Calculated properties

DFT-r2SCAN run on CuAgAl2O4 [I-4] finished: conventional cell volume = 188.8 Å³, number of atoms in the cell = 16
DFT-r2SCAN run on triclinic Ba2Ag2W3O12 [P1] finished: unit cell volume (Z = 1) = 341.6 Å³
SevenNet-0 (machine-learned potential) run on tetragonal CaZrO3 [P4mm] finished: volume of the conventional unit cell = 74.63 Å³, number of formula units Z = 1, volume per atom = 14.93 Å³
DFT-r2SCAN run on tetragonal Pa5N7Te3 [P4/nmm] finished: unit cell volume = 535.8 Å³, number of formula units Z = 2, volume per atom = 17.86 Å³
r2SCAN+U run on triclinic Ca3V10O25 [P1] finished: conventional cell volume (Z = 2) = 960.6 Å³
DFT-HSE06 run on hexagonal CaGaAsO [P6_3mc] finished: volume of the unit cell = 152.4 Å³, number of atoms in the cell = 8, volume per atom = 19.05 Å³
AM05 run on LaZnSn [Ima2] finished: unit cell volume (Z = 4) = 300.2 Å³
SevenNet-l3i5 (machine-learned potential) run on trigonal Hf2TiSiC4 [P3m1] finished: cell volume (Z = 1) = 110.6 Å³
DFT-r2SCAN run on HfPdAgCd [F-43m] finished: unit cell volume (Z = 4) = 287.1 Å³, volume per atom = 17.95 Å³
DFT-r2SCAN run on orthorhombic Zr2SiGe [Pmn2_1] finished: conventional cell volume (8 atoms) = 145.7 Å³
DFT (LDA) run on Li5NaCl6 [C2/m] finished: unit cell volume (Z = 2) = 388.6 Å³
DFT-r2SCAN run on monoclinic CaAg4MgO4 [C2] finished: unit-cell volume (Z = 2) = 346.4 Å³